Simulation summary

Task: estimate the HSE06 result for Ni at the As position in InAsS<sub>3</sub> [#36] (remark: further charges may be stable).
Answer: transition level ε(-/3-) measured from the VBM 1.10 eV and transition level ε(-/3-) measured down from the CBM 0.40 eV

Q: What does PBEsol give for LiAuO<sub>2</sub> [#63]?
A: The lowest optical-branch frequency at the BZ center (negative for an imaginary mode) is -182.2 1/cm.

Task: estimate the r2SCAN result for PtZnO<sub>2</sub> [#166].
Answer: density 10.63 g cm⁻³, mean NN distance 1.962 angstrom, lattice parameter a 2.935 angstrom, length of lattice vector c 18.37 angstrom and mean interatomic distance between platinum and its 2 nearest neighbouring atoms 1.939 angstrom

Task: estimate the r²SCAN+U result for Fe<sub>2</sub>O(BO<sub>3</sub>) [#7].
Answer: magnetization M 0.00 μB per atom

Q: What does HSE06 + spin-orbit coupling give for BiS2 [C2/m]?
A: The intrinsic σ/τ along the most conductive axis at 900 K is 0.0048 ×10¹⁸ per Ω m s, the undoped σ/τ along the second-best conducting axis at 900 K is 0.0019 ×10¹⁸ per Ω m s and the undoped σ/τ along the least conducting axis at 900 K is 0.0012 ×10¹⁸ per Ω m s.

Q: What does r2SCAN give for CaSc<sub>2</sub>O<sub>4</sub> (calcium scandate) [#63] (600 K)?
A: The frequency ω at which the normalized cumulative κ<sub>L</sub> of 100 nm grains reaches 50% is 140 1/cm and the frequency ω at which the normalized cumulative κ<sub>L</sub> of 100 nm grains reaches 90% is 332 1/cm.

Task: estimate the r2SCAN result for La<sub>8</sub>CuAg<sub>2</sub> [#12].
Answer: unscreened intraband plasma energy 2.38 eV, lowest principal unscreened plasma frequency 2.17 eV, lowest-energy plasmon 10.93 eV, −Re(ε)/Im(ε) at a wavelength of 633 nm 0.63, total solar absorptance of an opaque surface 32 % and daylight transmission at 10 nm thickness 24 %

Task: estimate the r2SCAN result for LaInTeO<sub>6</sub> [#163].
Answer: wavenumber of the most intense infrared band 492 1/cm, integrated IR intensity (strongest peak) 1822 km/mol, total integrated IR intensity 6813 km/mol and ω<sub>LO</sub>,max 708 1/cm

Task: estimate the r2SCAN result for ZnAlCr<sub>4</sub>S<sub>8</sub> [#216].
Answer: second-order elastic constant C<sub>11</sub> 137 GPa, second-order elastic constant C<sub>12</sub> 66.9 GPa and second-order elastic constant C<sub>44</sub> 52.6 GPa

Task: estimate the r2SCAN result for Tl3Hg2ZnF9 [P-3m1].
Answer: average atomic basin volume of thallium from Bader analysis 28.0 Å^3, average atomic basin volume of mercury from Bader analysis 16.9 Å^3, average atomic basin volume of zinc from Bader analysis 8.2 Å^3 and average atomic basin volume of fluorine from Bader analysis 13.9 Å^3

Q: What does r2SCAN give for TaCo<sub>2</sub>Ir [#123]?
A: The enthalpy of formation is -0.31 eV/atom.

Q: What does r2SCAN give for NiPdZnAl [#99]?
A: The principal EFG component V<sub>zz</sub> at the Ni site is -0.04 ×10²¹ V/m², the principal EFG component V<sub>zz</sub> at the Pd site is 1.44 ×10²¹ V/m², the asymmetry parameter of the electric field gradient at Pd is 0.00, the magnitude of the Pd quadrupole coupling constant is 23.0 MHz, the highest ν<sub>NQR</sub>(Pd) is 6.89 MHz and the principal EFG component V<sub>zz</sub> at the Zn site is -0.62 ×10²¹ V/m².